Computed values

r2SCAN gives Al2InGa5As7Sb (No. 6) (-1% uniaxial strain along [001]) a longest Ga–neighbour distance in the first coordination sphere of 2.506 Å and a mean lateral strain ε_lat of 0.204 %. r2SCAN gives TiGaSi (titanium gallium silicide) (No. 63) (at 6 GPa) a longest Ga–neighbour distance in the first coordination sphere of 3.091 Å and a volume change of -4.329 %.